First-principles data

r2SCAN+SOC gives the TiPtSi₂(100) surface (#31) (4.0 Å thin film) (remark: doubtful: it includes the strain energy of another functional's geometry) an E_surf of 1.22 J/m^2. r2SCAN+rVV10 shifted to the HSE06 gap gives MgTe (magnesium telluride) (#223) a static index of refraction (electronic only) of 2.07, an optical permittivity ε_opt of 4.29, a refractive index at 589 nm of 2.19, a νd of 12, a photon energy at which the direct absorption coefficient reaches 1 μm⁻¹ of 3.08 eV and a calculated E_onset − Eg of 0.06 eV. r2SCAN+rVV10 gives TaPt₂S₄ (#12) (remark: the magnetic order is undecided) a maximum magnetic moment on an individual atom of 0.98 μB, a volume magnetization μ0M of 0.08 T, a magnitude of the spin polarization at the Fermi level of 100 % and a lowest energy among non-FM spin configurations, referenced to FM of 1 meV per magnetic atom. hybrid DFT (HSE06) predicts that La2PdZnAs2O2 (P-4m2) has a calculated bandgap energy of 0.00 eV. r2SCAN+rVV10 with HSE06 band edges gives a film of tetragonal BaTiO₃(100) on SiC(110) (F4̄3m) a valence-band offset (BaTiO₃ minus SiC) of -1.68 eV and a conduction-band offset (BaTiO₃ minus SiC) of -0.62 eV. r2SCAN+rVV10 gives amorphous 82Al₂O₃·18Y₂O₃ (remark: a learned potential made the glass) a harmonic phonon specific heat at 500 K of 0.849 kJ/(kg K) and a harmonic phonon specific heat at 600 K of 0.891 kJ/(kg K). r2SCAN+rVV10 gives a Ba₂MgWO₆(100)/BaSrTi₂O₆(110) [perovskite (100)] stack a work of separation W_sep of 2.86 J/m^2, a shortest distance across the interface of 1.85 angstrom and an interfacial dipole shift of -2.84 eV. r2SCAN+rVV10 gives Y4PI5 (C2/m) a calculated Eg^SOC of 0.00 eV. DFT (r2SCAN) gives Ni₆CuAl₅ (#71) a mean atoms-in-molecules (AIM) charge on Ni of -1.56 e, a mean atoms-in-molecules (AIM) charge on Cu of -0.12 e and a mean atoms-in-molecules (AIM) charge on Al of 1.90 e. DFT (r2SCAN) gives Ca(N₃)₂ (calcium azide) (#70) (remark: without LO-TO splitting) a maximum zone-center phonon frequency (no LO-TO splitting) of 2190 cm^-1. DFT (PBEsol) gives FeCuSbAsS6 (R3) a mean atomic volume of 18.5 Å3/atom. DFT (r2SCAN) gives SrLaAu₂Ge₂ (#44) a lightness (L*) of 73, an a* value of 2, a CIELAB b* (+ yellow, − blue) of 10 and a metric chroma C*ab of 11. r2SCAN+U predicts that orthorhombic lithium manganese(III) oxide has a magnitude of CQ(Mn) of 9.19 MHz and a Mn NQR frequency ν_NQR (highest line) of 2.62 MHz. PET-MAD-S 1.6 (machine-learned potential) gives LaAgTe (P4/nmm) (+1.5% uniaxial strain along [100]) a lowest ω_opt(Γ) (< 0 if imaginary) of 28.64 cm^-1. hybrid DFT (HSE06) predicts that Sr₂CdPSb (#36) (using the Sr₂CdAsSb cell parameters) has a calculated bandgap energy of 0.95 eV. r2SCAN+rVV10 predicts that AgAuSn2Te4 (P2/m) has a reflectance dip wavelength of 610 nm and a reflectivity at the dip of 51 %. hybrid DFT (HSE06) predicts that YZrAs (#129) has a lowest ω_opt(Γ) (< 0 if imaginary) of 118.3 cm^-1. r2SCAN+rVV10 gives Sc2SiTe (R-3m) a K0 of 74 GPa. r2SCAN+rVV10 predicts that 1T-PtSe2 (P-3m1) (at 600 K) has a median phonon mean free path for heat conduction of 40 nm, a median group velocity of heat-carrying phonons of 2.4 km/s and a median relaxation time τ of the heat carriers of 13 ps. DFT (r2SCAN) predicts that YZrO₃ (#5) has an elastic stiffness C46 of 0.8 GPa. r2SCAN+rVV10 with HSE06 band edges predicts that YPt₃(111)/hexagonal BN(0001) (remark: this method failed a lab check: a barrier's change between two metals on one substrate) has a ΦBn of 2.29 eV and a ΦBp of 3.23 eV. r2SCAN+U shifted to the HSE06 gap gives NaLuFeO₃ (#63) a refractive index n along [100] at λ = 589 nm of 1.98, an index of refraction for b-polarized light (589 nm) of 1.91 and a refractive index along the c axis at 589 nm of 1.99. HSE06 with spin–orbit coupling gives an InₓAl₁₋ₓSb (x = 0.5)/In₀.₅₆₂₅Al₀.₃₇₅Ga₀.₀₆₂₅Sb heterostructure, pseudomorphic on In₀.₅Al₀.₅Sb(001) a conduction-band offset (In₀.₅₆₂₅Al₀.₃₇₅Ga₀.₀₆₂₅Sb minus In₀.₅Al₀.₅Sb) of -0.166 eV, a valence-band offset (In₀.₅Al₀.₅Sb minus In₀.₅₆₂₅Al₀.₃₇₅Ga₀.₀₆₂₅Sb) of -0.076 eV, a calculated energy gap of In₀.₅Al₀.₅Sb of 1.007 eV and a calculated energy gap of In₀.₅₆₂₅Al₀.₃₇₅Ga₀.₀₆₂₅Sb of 0.766 eV. r2SCAN+rVV10 gives C14H17N3O3 (P-1) a mean atomic volume of 8.3 Å3/atom. r2SCAN with HSE06 band edges predicts that a Cu_Hg center in stannite-type Cu₂HgSnS₄ (at the chemical potential limit most favorable to the defect) has a formation energy with the Fermi level at midgap of 0.37 eV. r2SCAN+D3(BJ) predicts that V₂PSe₂ (#166) (using the Ti₂PSe₂ cell parameters) has a N(E) within ~0.2 eV of EF of 0.922 states/eV per atom, an electron spin polarization in an energy window around EF of 64.86 % and a largest local magnetic moment (spin contribution) of 1.200 μB. DFT (r2SCAN) predicts that Sr3Zn2Al7 (R-3m) has a Sr 4d partial density of states at the Fermi level per eV per Sr atom of 0.42, a Zn 3d partial density of states at the Fermi level per eV per Zn atom of 0.011 and an Al 3p partial density of states at the Fermi level per eV per Al atom of 0.31. HSE06 with spin–orbit coupling gives electrons in the conduction band of Zr₂Al₄C₅ (#166) a thermoelectric power at 900 K and a carrier density of 1e+18 cm⁻³ of -21 μV/K, a thermoelectric power at 900 K and a carrier density of 1e+19 cm⁻³ of -21 μV/K, a thermoelectric power at 900 K and a carrier density of 1e+20 cm⁻³ of -22 μV/K and a thermoelectric power at 900 K and a carrier density of 1e+21 cm⁻³ of -25 μV/K. DFT (r2SCAN) predicts that LaOsAl₄ (#51) has a N(E) within ~0.4 eV of EF of 0.386 states/eV per atom. DFT (r2SCAN) gives Hf₃Zn₃C (#227) a pressure coefficient of the highest-frequency mode of 3.5 cm-1/GPa, a mode Grüneisen parameter of the highest-frequency phonon of 0.85, a lowest Grüneisen parameter among modes from 50 cm-1 upward of 0.7 and a bulk modulus (K) of 144 GPa. r2SCAN with HSE06 band edges gives Ag on Te's site in Ag2TeS3 (Cc) (in the growth that favours it most) a formation energy E_f of the defect with charge 0 for a Fermi level at the top of the valence band of 1.56 eV, a formation energy E_f of the defect with charge -1 for a Fermi level at the top of the valence band of 2.69 eV and a formation energy E_f of the defect with charge -2 for a Fermi level at the top of the valence band of 4.04 eV. r2SCAN shifted to the HSE06 gap gives BaScBS4 (P21/m) a calculated E_onset − Eg of 0.47 eV, a photon energy at which the direct absorption coefficient reaches 10 μm⁻¹ of 3.65 eV, a direct absorption coefficient at 589 nm of 0.00 per μm and an ideal PCE at 0.5 μm absorber thickness (direct transitions only) of 6.6 %.